According to PBEsol, Nb3Ir4Zn in P4/mmm has a unit cell volume (Z = 1) of 120.6 Å³ and a volume per atom of 15.07 Å³.

At the r²SCAN+rVV10 level, NiPdGa in Pnma shows a unit cell volume (12 atoms) of 155.5 Å³ and a volume per atom of 12.96 Å³.

At the r²SCAN+rVV10 level, As2P2S7 in P21/c shows a unit cell volume of 1089 Å³ and a number of atoms in the cell of 44.

According to r2SCAN, Ca3Ag3AsP2 in P-62c has a unit cell volume (18 atoms) of 367.2 Å³ and a volume per atom of 20.40 Å³.

At the PBEsol level, In3GaAl2As6 in P3m1 shows a unit cell volume of 306.0 Å³ and a number of atoms in the cell of 12.

At the PET-MAD-S 1.6+D3(BJ) (machine-learned potential) level, ordered Al0.25Ga0.75P in P-43m shows a unit cell volume (8 atoms) of 160.2 Å³.

According to PBE0, potassium hexafluoroiodate(V) in Fm-3m has a unit cell volume of 810.2 Å³ and a number of atoms in the cell of 32.

At the r2SCAN level, Na3ZnF6 in P2_1/c shows a unit cell volume of 244.0 Å³ and a number of formula units Z of 2.